{"formula": "tetragonal AuTcZr2", "sg": "P4/mmm", "xc": "DFT-r2SCAN", "conventional cell volume [Å³]": 75.12, "number of atoms in the cell": 4}
{"formula": "monoclinic IrRuSb2Te2", "sg": "P21/c", "xc": "DFT-r2SCAN", "conventional cell volume [Å³]": 538.6, "number of formula units Z": 4}
{"formula": "orthorhombic AlPd2Ba", "sg": "Pmmn", "xc": "DFT-r2SCAN", "conventional cell volume (Z = 2) [Å³]": 191.3}
{"formula": "orthorhombic NiCrF4", "sg": "Cmmm", "xc": "PET-OMat-S (machine-learned potential)", "remark": "not the ground state", "conventional cell volume (12 atoms) [Å³]": 149.0, "volume per atom [Å³]": 12.42}
{"formula": "rhombohedral LaNaTe2", "sg": "R-3m", "xc": "r²SCAN+rVV10", "conventional cell volume (hexagonal axes, Z = 3) [Å³]": 409.9}
{"formula": "tetragonal In5ZnRh2", "sg": "P42/m", "xc": "DFT-PBEsol", "conventional cell volume [Å³]": 336.7, "number of formula units Z": 2}
{"formula": "cubic CuPd7", "sg": "Fm-3m", "xc": "DFT-r2SCAN", "conventional cell volume (32 atoms) [Å³]": 465.9}
{"formula": "triclinic Sn4Mg4Te3SSe4", "sg": "P1", "xc": "DFT-PBEsol", "conventional cell volume [Å³]": 403.0, "number of atoms in the cell": 16, "volume per atom [Å³]": 25.19}
{"formula": "zinc-blende SiGe", "xc": "GFN1-xTB (tight binding)", "conventional cell volume (8 atoms) [Å³]": 185.1}
{"formula": "CaAu5Zn", "sg": "I-4m2", "xc": "DFT-r2SCAN", "conventional cell volume (14 atoms) [Å³]": 264.9}
{"formula": "cubic Cd7Ir3", "sg": "Im-3m", "xc": "DFT-PBEsol", "conventional cell volume (40 atoms) [Å³]": 816.3}
{"formula": "SrTiPt2", "sg": "Cmmm", "xc": "PET-OMat-S (machine-learned potential)", "conventional cell volume [Å³]": 161.4, "number of formula units Z": 2}